DFT results

## a-Hf0.89Al0.11O1.75N0.13
r²SCAN+rVV10 results
remark: a learned potential made the glass
density: 9.11 g/cm³

## ZrPtS3Se in Cm, No. 8
r²SCAN+rVV10 results
density: 5.825 g/cm³
mean distance to the nearest neighbour: 2.455 Å
lattice constant a: 13.41 Å
lattice constant b: 3.621 Å
lattice constant c: 6.000 Å
β of the conventional cell: 115.4 °

## Li7Zn8N8 in F-43m, No. 216
r²SCAN results
density: 5.04 g/cm³
energy above competing phases: 36 meV/atom
cohesive energy: 2.98 eV/atom
states at Fermi level: 0.20 per eV per atom

## Sr5In2Bi6 in Pbam, No. 55
r²SCAN+rVV10 results
density: 6.94 g/cm³
energy above competing phases: -18 meV/atom
cohesive energy: 3.19 eV/atom
states at Fermi level: 0.16 per eV per atom